When the monoclinic SrSbS2I(0 1 0) surface (P21/m) (7.9 Å thick layer) is calculated with SevenNet-0 (machine-learned potential), the γ_surf is 0.20 J/m^2.
We ran r2SCAN on orthorhombic Mg3In intermetallic (Pmmm) and found that its E_f is -0.08 eV per atom.
When electrons in cubic mercury cadmium telluride HgCd7Te8 (F-43m) is calculated with HSE06 + SOC, the S (900 K, doping 1e+18 cm⁻³) is -335 μV/K and the S (900 K, doping 1e+19 cm⁻³) is -159 μV/K.
When monoclinic Zr4CN3 (Pm) is calculated with PBEsol, the compression modulus is 202 GPa.
When triclinic bismuth chromium protactinium oxide Bi2CrPaO6 (P1) is calculated with r²SCAN+U, the mean-field transition temperature TMF is 25 K, the Curie–Weiss temperature is 20 K, the magnon bandwidth is 9.2 meV, the maximum spin-wave velocity is 1.5 km/s and the min. magnon speed is 0.12 km/s.
We ran r2SCAN on tetragonal MnCo2 intermetallic (I4/mmm) and found that its principal component of the electric field gradient at the manganese site is 0.20 ×10²¹ V/m², its η of the EFG at Mn is 0.00, its Mn NQCC (absolute value) is 1.58 MHz, its highest Mn NQR frequency is 0.473 MHz, its principal component of the electric field gradient at the cobalt site is -1.21 ×10²¹ V/m² and its η of the EFG at Co is 0.00.
When monoclinic rubidium magnesium chloride Rb2Mg3Cl8 (C2/m) is calculated with r²SCAN+rVV10, the Mg–Cl nearest-neighbor distance is 2.47 angstrom and the Rb–Cl nearest-neighbor distance is 3.16 angstrom.
When orthorhombic indium gallium nitride InGaN2 (Pmc21) is calculated with HSE06, the largest principal value of the lattice thermal conductivity tensor at 300 K (HSE06, phonon BTE) is 92.77 W/m·K and the increase in lattice thermal conductivity on isotopic purification at 300 K (HSE06) is 5.7 %.
We ran AMSET without the carriers' screening of phonons (r²SCAN's bands fitted to HSE06's, with spin-orbit coupling) on tetragonal calcium tin selenide Ca3SnSe4 (P4/mmm) and found that its relative contribution of polar optical phonons to hole scattering in the pure crystal at 600 K is 98 %, its AMSET p-type PF_best/PF_worst at 600 K and the optimal doping for the best axis is 1000, its p-type PF_max (AMSET, best axis, 600 K) is 11.4 μW/(cm K²), its electrical conductivity σ computed with AMSET for 10¹⁹ cm⁻³ hole doping at 600 K is 95 S/cm and its μh (p = 10¹⁹ cm⁻³, 600 K, AMSET) is 60 cm2/V·s.
We ran HSE06 on the monoclinic AlGa4N3P2(1 0 0) surface (C2) (15.4 Å thick layer) and found that its surface EA is 4.59 eV.
When hexagonal sodium niobium oxide NaNbO2 (P63/mmc) is calculated with r2SCAN, the one-dimensional r.m.s. amplitude of vibration of sodium atoms at 0 K is 0.056 angstrom, the one-dimensional r.m.s. amplitude of vibration of niobium atoms at 0 K is 0.028 angstrom and the one-dimensional r.m.s. amplitude of vibration of oxygen atoms at 0 K is 0.050 angstrom.
We ran r2SCAN on hexagonal La3IrIn5 intermetallic (P-62m) (remark: metallic, and in good metals electrons carry most of the heat) and found that its B/G is 1.70, its P-wave velocity VP is 3.77 km/s, its sound velocity vT (shear mode) is 2.17 km/s, its mean sound velocity vm is 2.41 km/s, its θD is 239 K and its minimum lattice contribution to the thermal conductivity is 0.50 W/m·K.
When tetragonal KN3 (I4/mcm) (-1% uniaxial strain along [100]) is calculated with GW (G0W0 from HSE06), the computed VBM–CBM gap is 7.60 eV.
We ran r²SCAN+rVV10 on BiRhCl6 (C2) and found that its Bi 6s orbital occupancy per atom is 2.0, its barycentre of the filled part of the Bi 6s band referenced to the valence band edge Ev is -9.63 eV, its Bi 6p orbital occupancy per atom is 1.8, its Rh 4d orbital occupancy per atom is 7.6, its barycentre of the filled part of the Rh 4d band referenced to the valence band edge Ev is -2.38 eV and its Cl 3p orbital occupancy per atom is 5.3.
When CsK(BH4)2 (R-3m) is calculated with HSE06, the computed minimum direct band gap is 7.20 eV and the computed Eg (with SOC) is 6.98 eV.
When monoclinic SrBaC2O6 (Pm) is calculated with r2SCAN, the highest Γ-point phonon frequency of the simulation cell is 1456 cm-1 and the energy of mixing ΔE_mix (reference states: BaCO3 and SrCO3, both in space group P21/m) is 10.57 meV atom⁻¹.
When the trigonal sodium lithium beryllium phosphide NaLiBe2P2(11-20) surface (P-3m1) (3.6 Å thick layer) is calculated with HSE06, the computed minimum direct band gap is 2.747 eV.
When Cs2SiI6 (Fm-3m) is calculated with AFQMC on cohesion (with the RPA's size correction), the atomisation energy per atom calculated with AFQMC is 2.652 eV per atom and the relative correlation contribution to the cohesive energy is 48 %.
We ran HSE06 on PbTi2O6 (P-31m) and found that its computed VBM–CBM gap is 2.42 eV.
When tetragonal Ba2MgZn3Sn4 intermetallic (P-4m2) is calculated with r2SCAN, the Mg NQCC (absolute value) is 4.16 MHz and the highest Mg NQR frequency is 1.25 MHz.
When monoclinic gold indium antimonide Au2InSb (Pm) is calculated with r2SCAN, the interband ε2 at 3 eV is 8.7 and the interband ε2 at 5 eV is 3.9.
When Cs3UPu2Se6 (C2/m) is calculated with r²SCAN+rVV10, the net spin moment is 1.08 μB per atom.
When monoclinic potassium lithium cerium iodide KLiCeI5 (C2/c) is calculated with r²SCAN+U, the net spin moment is 0.00 μB per atom.
We ran r²SCAN+rVV10 on monoclinic niobium palladium sulfide Nb2PdS6 (C2/m) and found that its modulus of rigidity (G) is 26.7 GPa, its Young's modulus is 67.2 GPa, its Poisson's coefficient ν is 0.26, its ρ_calc is 4.60 g/cc, its hydrostatic bulk modulus is 34.5 GPa and its universal anisotropy factor AU is 4.1.